Cu12Ga3Si in P4/mmm by r²SCAN => volume of the conventional unit cell (16 atoms) 192.2 Å³
zinc-blende CdS in F-43m by AM05 => volume of the conventional unit cell (Z = 4) 202.6 Å³
Ge3SnSi4 in Cm by GGA-PBEsol => volume of the conventional unit cell 359.6 Å³, number of formula units Z 2, volume per atom 22.47 Å³
Ti₄Te₅S in C2/m by r²SCAN => volume of the conventional unit cell (20 atoms) 471.0 Å³
LiAsO₃ in R3c by r²SCAN => volume of the conventional unit cell (hexagonal axes, Z = 6) 256.8 Å³, volume per atom 8.560 Å³
SnTa2O6 in C2/c by GGA-PBEsol => volume of the conventional unit cell (Z = 4) 464.7 Å³, volume per atom 12.91 Å³
Ta₄WC₂N₃ in P3m1 by LDA => volume of the conventional unit cell (10 atoms) 105.8 Å³
V₄Mo₃Ru₂ in P-3m1 by SOGGA => volume of the conventional unit cell (Z = 1) 123.0 Å³
GdScSi₄ in I-4m2 by MACE-MPA-0 (machine-learned potential) => volume of the conventional unit cell 216.1 Å³, number of formula units Z 2, volume per atom 18.01 Å³
Al₆TeO₁₂ in R-3 by HSE06 => volume of the conventional unit cell (hexagonal axes) 513.8 Å³, number of formula units Z 3
TiTa₂NbO₈ in Immm by PET-OMat-S (machine-learned potential) => volume of the conventional unit cell (24 atoms) 284.6 Å³, volume per atom 11.86 Å³
SrY5As4 in R-3m by r²SCAN => volume of the conventional unit cell (hexagonal axes) 878.4 Å³, number of atoms in the cell 30, volume per atom 29.28 Å³
InGa₃AsSb₃ in Amm2 by r²SCAN => volume of the conventional unit cell (16 atoms) 460.1 Å³
HgSnCO in R3m by GGA-PBE => volume of the conventional unit cell (hexagonal axes, 12 atoms) 206.3 Å³, volume per atom 17.19 Å³
VMn₂ in P-3m1 by PET-OMat-S (machine-learned potential) => volume of the conventional unit cell 35.06 Å³, number of atoms in the cell 3, volume per atom 11.69 Å³
HgZn₃STe₃ in P3m1 by PBEsol+U => volume of the conventional unit cell 213.8 Å³, number of formula units Z 1